Simulation summary

ZrTiNbN3 (I4mm); r2SCAN; unit cell volume (12 atoms): 130.8 Å³
triclinic cesium magnesium hydride Cs2Mg25H52 (P1, no. 1); r2SCAN+rVV10; unit cell volume: 893.5 Å³; number of atoms in the cell: 79
monoclinic copper hafnium sulfide Cu2HfS3 (C2/m, no. 12); r2SCAN; cell volume V (Z = 4): 446.6 Å³
monoclinic magnesium chromium carbide Mg2Cr5C3 (P2_1/m, no. 11); r2SCAN; cell volume: 468.4 Å³; number of atoms in the cell: 40; volume per atom: 11.71 Å³
In4P3Sb (P-43m); GFN1-xTB (tight binding); cell volume V: 225.8 Å³; number of formula units Z: 1; volume per atom: 28.23 Å³
cubic intermetallic HfRu2In (Fm-3m, no. 225); rev-vdW-DF2; unit cell volume: 268.2 Å³; number of atoms in the cell: 16
tetragonal Tl2PBi (I-42d, no. 122); PBEsol; conventional cell volume: 529.0 Å³; number of atoms in the cell: 16; volume per atom: 33.06 Å³
trigonal vanadium cadmium carbide V2Cd2C (P-3m1, no. 164); r2SCAN; cell volume (Z = 1): 73.05 Å³; volume per atom: 14.61 Å³
triclinic HfSbSiSe6 (P-1, no. 2); r2SCAN+rVV10; volume of the unit cell (72 atoms): 2036 Å³
trigonal magnesium mercury zinc selenide Mg2HgZn3Se6 (P3m1, no. 156); PBEsol; conventional cell volume: 295.5 Å³; number of atoms in the cell: 12; volume per atom: 24.63 Å³
monoclinic yttrium nickel fluoride Y2NiF8 (C2/m, no. 12); r2SCAN+U; conventional cell volume: 285.8 Å³; number of formula units Z: 2; volume per atom: 12.99 Å³
monoclinic aluminum molybdenum oxide Al2MoO6 (P2_1/c, no. 14); r2SCAN+rVV10; unit cell volume: 716.4 Å³; number of atoms in the cell: 72; volume per atom: 9.950 Å³
NdAsSe (Imm2); r2SCAN+rVV10; conventional cell volume (Z = 4): 289.6 Å³; volume per atom: 24.13 Å³
Cs2CeSnS4 (P2/m); r2SCAN+rVV10; unit cell volume: 241.4 Å³; number of formula units Z: 1
tetragonal manganese aluminum silicide Mn5Al2Si3 (P4/m, no. 83); r2SCAN; unit cell volume: 252.4 Å³; number of formula units Z: 2
rhombohedral intermetallic CaLa3Rh8 (R3m, no. 160); r2SCAN; conventional cell volume (hexagonal axes): 664.2 Å³; number of atoms in the cell: 36; volume per atom: 18.45 Å³
monoclinic lanthanum scandium titanium sulfide La2ScTiS6 (P2_1/c, no. 14); r2SCAN; unit cell volume (Z = 2): 443.2 Å³
tetragonal rubidium gold neptunium oxide Rb2AuNpO6 (I4/mmm, no. 139); r2SCAN; cell volume V (20 atoms): 330.2 Å³
orthorhombic cadmium zinc sulfide CdZn3S4 (Amm2, no. 38); Stillinger-Weber (force field); conventional cell volume: 337.3 Å³; number of formula units Z: 2; volume per atom: 21.08 Å³
CoB (P213); PBE; cell volume (Z = 4): 63.60 Å³
rhombohedral copper zinc vanadium oxide CuZnVO4 (R-3, no. 148); r2SCAN+U; unit cell volume (hexagonal axes): 1685 Å³; number of formula units Z: 18
BAlSb2 (P-4m2); vdW-DF-cx; unit-cell volume (Z = 1): 95.79 Å³
BeWN2 (R3m); r2SCAN; unit cell volume (hexagonal axes, Z = 3): 106.4 Å³
purple plague (AuAl2); HSE06; volume of the unit cell (12 atoms): 217.8 Å³
monoclinic lithium iron zirconium fluoride LiFeZr2F11 (C2/m, no. 12); PBE+U; unit cell volume (30 atoms): 426.6 Å³
B1 LaSb; PBEsol; unit cell volume (8 atoms): 268.6 Å³
orthorhombic AgIO3 (Pca2_1, no. 29); PBEsol; unit cell volume (40 atoms): 599.2 Å³; volume per atom: 14.98 Å³
tetragonal barium cadmium fluoride Ba2CdF6 (I4/mmm, no. 139); r2SCAN; conventional cell volume: 298.8 Å³; number of atoms in the cell: 18; volume per atom: 16.60 Å³
tetragonal strontium europium cobalt phosphide SrEuCo4P4 (P4/mmm, no. 123); r2SCAN; volume of the conventional unit cell: 159.6 Å³; number of atoms in the cell: 10
tetragonal potassium indium chloride KIn4Cl5 (I-4, no. 82); r2SCAN+rVV10; cell volume V (20 atoms): 577.8 Å³; volume per atom: 28.89 Å³
orthorhombic sodium silver titanium selenide Na2Ag2TiSe4 (C222, no. 21); PBEsol; unit cell volume (18 atoms): 449.9 Å³
triclinic intermetallic Ca2Mg3ZnIn (P-1, no. 2); r2SCAN; cell volume (Z = 2): 360.0 Å³; volume per atom: 25.71 Å³